Q: What does r2SCAN+rVV10 give for RbKCa2Sb2 (P4mm)?
A: The E_above_hull is 8 meV per atom, the energy of cohesion is 2.94 eV atom⁻¹, the D$_{calc}$ is 3.15 g/cm3 and the formation energy per atom including spin-orbit coupling is -0.981 eV atom⁻¹.

Task: estimate the r2SCAN+DMFT at 600 K with a fixed double counting result for VNi$_2$Bi (#194) (double counting: fixed, bands: r2scan, kelvin: 600).
Answer: magnetic-ion contribution to the states at the poorer edge of the DMFT gap (0 if there is no gap or a wide band sets it) 0.00 %

Q: What does PBEsol give for Hf$_2$TiAlC$_4$ (#47)?
A: The Θ$_D$ (elastic) is 599.0 K.

Q: What does r2SCAN+rVV10, for the best-conducting or the mean polarisation give for Bi$_8$Te (#62) (wavelength: 633, thickness: 10)?
A: The lowest plasmon energy ħω_p (highest-conductivity or averaged polarization) is 14.11 eV.

Task: estimate the r2SCAN+rVV10 result for Y2Bi (I4/mmm).
Answer: Y 4d PDOS at E$_F$ (states/eV/Y atom) 1.05, Bi 6s PDOS at E$_F$ (states/eV/Bi atom) 0.009 and Bi 6p PDOS at E$_F$ (states/eV/Bi atom) 0.067

Q: What does r2SCAN+U give for K$_2$FeF$_5$·H$_2$O (#15)?
A: The K 3p PDOS per atom integrated over occupied states is 6.0, the DOS-weighted average of E − E$_{VBM}$ over occupied K 3p states is -10.12 eV, the Fe 3d PDOS per atom integrated over occupied states is 5.5, the DOS-weighted average of E − E$_{VBM}$ over occupied Fe 3d states is -5.01 eV, the O 2p PDOS per atom integrated over occupied states is 5.1 and the DOS-weighted average of E − E$_{VBM}$ over occupied O 2p states is -3.41 eV.

Task: estimate the r2SCAN+rVV10 result for KNa$_2$TlI$_4$ (#10).
Answer: CBM effective mass 0.58 m_e

Task: estimate the HSE06 with spin–orbit coupling result for n-type carriers in BaSrTiSe$_4$ (#11).
Answer: peak τ-scaled power factor σS²/τ at 300 K 5.6 ×10¹⁰ W/(m K² s), peak τ-scaled power factor σS²/τ at 600 K 13 ×10¹⁰ W/(m K² s) and peak τ-scaled power factor σS²/τ at 900 K 17 ×10¹⁰ W/(m K² s)

Q: What does r2SCAN give for Ni$_2$P (#225)?
A: The mean atoms-in-molecules (AIM) charge on Ni is 0.21 e and the mean atoms-in-molecules (AIM) charge on P is -0.41 e.

Q: What does r2SCAN+rVV10 give for C$_6$H$_6$ClN$_3$O$_2$ (#7)?
A: The shortest H–N distance is 1.01 Å, the shortest C–H distance is 1.08 Å, the shortest C–O distance is 1.22 Å, the shortest C–N distance is 1.31 Å, the nearest-neighbour spacing d(C–C) is 1.38 Å and the shortest C–Cl distance is 1.74 Å.

Q: What does r2SCAN+U+rVV10 give for CsW3Cl9 (P-3) (at 300 K)?
A: The lattice thermal conductivity κ$_L$ is 0.65 W/mK, the isotopically pure lattice thermal conductivity is 0.66 W/mK, the phonon thermal conductivity for a grain size of 100 nm is 0.53 W/mK, the lattice thermal diffusivity is 0.42 mm²/s, the constant-volume heat capacity is 1.53 MJ/(m³ K) and the heat-capacity-weighted mean anharmonic linewidth relative to frequency (%) is 1.7.

Q: What does r2SCAN+rVV10 give for a film of hexagonal NbN (10-11) on tetragonal BaMoO$_4$ (101) (remark: this method failed a lab check: work of separation)?
A: The work of separation W$_{sep}$ is 2.17 J m-2.